Calculated properties

At the r2SCAN with HSE06 band edges level, Pb_Bi in Bi2S6O21 (No. 2) (on the 2i (0.08, 0.09, 0.26) site) (remark: further charges may be stable) shows a charge-state transition level (0/−) referenced to the VBM of 1.81 eV and a charge-state transition level (0/−) under the CBM of 4.14 eV.
According to DD-RSH-CAM, v_Se in ordered Mg0.25Zn0.75Se (No. 215) has a charge-state transition level (2+/0) referenced to the VBM of 1.97 eV, a charge-state transition level (2+/0) under the CBM of 1.37 eV, a charge-state transition level (0/−) referenced to the VBM of 3.22 eV and a charge-state transition level (0/−) under the CBM of 0.12 eV.
According to r2SCAN, Zn_In in c-In2O3 has a charge-state transition level (0/−) referenced to the VBM of 0.52 eV.
At the DD-RSH-CAM level, O vacancy in MgHf2O5 (Cmcm) (site 8f at 0 0.05 0.11) (remark: further charges may be stable) shows a charge-state transition level (−/2−) referenced to the VBM of 7.41 eV and a charge-state transition level (−/2−) under the CBM of 0.65 eV.